Simulation summary

When La2YScSb4 (#10) is calculated with r²SCAN+rVV10, the energy above hull is 27 meV/atom, the cohesive energy is 4.89 eV/atom, the states at Fermi level is 0.11 per eV per atom, the unenhanced Sommerfeld coefficient is 2.08 mJ/(mol K²), the density is 6.02 g/cm³ and the formation energy with spin-orbit coupling is -1.370 eV/atom.
We ran DFT (r2SCAN) on Sc5NbRu6 (#71) and found that its energy above hull is 0.0 meV/atom, its cohesive energy is 5.97 eV/atom, its states at Fermi level is 0.56 per eV per atom, its unenhanced Sommerfeld coefficient is 15.8 mJ/(mol K²) and its density is 7.92 g/cm³.
When La3Mg3Ir2In (#189) is calculated with DFT (r2SCAN), the energy above hull is 65 meV/atom, the cohesive energy is 4.28 eV/atom, the states at Fermi level is 0.67 per eV per atom, the unenhanced Sommerfeld coefficient is 14.31 mJ/(mol K²), the density is 7.58 g/cm³ and the formation energy with spin-orbit coupling is -0.541 eV/atom.
When Ho3Pt2Ga9 (#71) is calculated with DFT (r2SCAN) (remark: 4f levels left out), the energy above hull is 15 meV/atom, the states at Fermi level is 0.27 per eV per atom, the unenhanced Sommerfeld coefficient is 9.0 mJ/(mol K²), the density is 9.95 g/cm³ and the formation energy with spin-orbit coupling is -0.749 eV/atom.